Computed values

iron trigallide (FeGa3) (P4_2/mnm) by PBEsol+DMFT → calculated band gap 0.38 eV
V6Mo, (100) film, about 9 Å thick ({332} on the underlying cubic axes), with Ta for the outermost V by hybrid DFT (HSE06) → calculated band gap 0.00 eV
Ca6La2NiMn3Ge4O24 (R-3) by hybrid DFT (HSE06) → calculated band gap 1.65 eV
double perovskite Ca2AlNbO6 by HISS → calculated band gap 5.96 eV
La3In2 (Immm) by hybrid DFT (HSE06) → calculated band gap 0.00 eV
yttrium sesquisulfide (Y2S3) (Fddd) by hybrid DFT (HSE06) → calculated band gap 2.64 eV; vs observed: Y2S3 (monoclinic, P21/m): band gap 2.58 eV
CsLiBr2 (P4/nmm) by r²SCAN+rVV10 → calculated band gap 4.99 eV
Cd7SnP16 (P1) by r²SCANh → calculated band gap 1.27 eV
Y2TeS2 (Immm) by DD-RSH-CAM with spin-orbit coupling → calculated band gap 2.71 eV
LuWO4 (P2/c) by hybrid DFT (HSE06) → calculated band gap 1.54 eV
Cu2TeSe6 (P-31m) by hybrid DFT (HSE06) → calculated band gap 0.00 eV
Ba2PbO3 (P-1) by hybrid DFT (HSE06) → calculated band gap 3.64 eV